## Mn3Pd2Au6 (C2/m)
r2SCAN results
magnetic moment per formula unit: 13.37 μB

## BaCdBO3 (R-3m)
HSE06+D3 results
net magnetic moment: 0.00 μB/formula unit

## Pa3Ge (Pm-3m)
r2SCAN results
magnetic moment per formula unit: 0.00 μB

## Ca2RhF8 (C2/m)
HSE12s results
total spin moment: 1.00 μB per formula unit

## LaCoSi2 (Cmcm)
r2SCAN results
magnetic moment per formula unit: 0.00 μB

## K3AsF6 (C2/m)
r2SCAN results
net moment: 0.00 μB/formula unit

## CdMnO2 (P3m1)
PBE results
remark: not the ground state
total magnetic moment per formula unit: 4.84 μ_B

## HgInSe (R-3m)
r2SCAN+rVV10 results
total magnetic moment per formula unit: 0.00 μB